Calculated properties

[DFT (r2SCAN)] CrMnSb2 (P-3m1, no. 164): volume of the unit cell = 86.68 Å³, number of formula units Z = 1, volume per atom = 21.67 Å³
[r2SCAN+rVV10] Cu2MgTiS2Se2 (Fmm2): volume of the unit cell (Z = 4) = 667.5 Å³